Calculated properties

| Formula | Symmetry | Method | Unit-cell volume [Å³] | Number of atoms in the cell |
|---|---|---|---|---|
| NbNiSi | F-43m | DFT-PBEsol | 177.0 | 12 |